{"formula": "CrO6Sc3", "sg": "R-3", "xc": "r²SCAN+U", "cell volume (hexagonal axes, Z = 6) [Å³]": 681.6}